{"compound": "Y3Au4Zn4", "space_group": "Immm", "method": "r²SCAN", "Fermi-level DOS including spin-orbit effects [per eV per atom]": 0.50}
{"compound": "Sr2InGeTe5", "space_group": "Cmc21", "method": "r²SCAN+rVV10", "Fermi-level DOS including spin-orbit effects [per eV per atom]": 0.28}
{"compound": "CsCr5Te8", "space_group": "C2/m", "method": "r²SCAN+rVV10", "Fermi-level DOS including spin-orbit effects [per eV per atom]": 0.24}
{"compound": "Ti2PdPtGa2", "space_group": "P-6m2", "method": "r²SCAN", "Fermi-level DOS including spin-orbit effects [per eV per atom]": 0.40}